## Y2MgO4 (Cmc21)
r²SCAN results
conventional cell volume: 348.3 Å³
number of formula units Z: 4

## Sc2CSb (#194)
r²SCAN results
conventional cell volume (8 atoms): 144.0 Å³

## LaVSn (#129)
r²SCAN results
conventional cell volume: 164.2 Å³
number of atoms in the cell: 6

## TaWNiCu (#47)
HSE12 results
conventional cell volume (4 atoms): 55.42 Å³
volume per atom: 13.86 Å³

## NiAuSn2 (P21/m)
HSE results
conventional cell volume: 151.5 Å³
number of formula units Z: 2

## Nb5Mo (#123)
GGA-PBEsol results
conventional cell volume (6 atoms): 102.5 Å³

## ZrSi4C5 (#82)
GGA-PBEsol results
conventional cell volume: 227.1 Å³
number of atoms in the cell: 20

## Ag2NbAsO6 (#2)
GGA-PBEsol results
conventional cell volume: 286.0 Å³
number of atoms in the cell: 20
volume per atom: 14.30 Å³

## D03 Ni3Sn
GGA-PBEsol results
conventional cell volume: 199.8 Å³
number of atoms in the cell: 16

## C6H5FN2S2 (#14)
HSE06+D3 results
conventional cell volume (64 atoms): 748.1 Å³

## In2Te3 (indium(III) telluride) (#12)
rVV10 results
conventional cell volume: 730.7 Å³
number of atoms in the cell: 20

## Ba7CaO8 (#225)
r²SCAN results
conventional cell volume: 1305 Å³
number of atoms in the cell: 64

## Si4SeS5O2 (#1)
GGA-PBEsol results
conventional cell volume: 247.5 Å³
number of formula units Z: 1

## K2LaNpO6 (#87)
HSE results
conventional cell volume: 331.4 Å³
number of atoms in the cell: 20
volume per atom: 16.57 Å³

## TaIrSi (#216)
r²SCAN results
conventional cell volume (12 atoms): 207.2 Å³

## PtSnS2 (P1)
r2SCAN+rVV10 results
conventional cell volume: 1343 Å³
number of atoms in the cell: 68
volume per atom: 19.75 Å³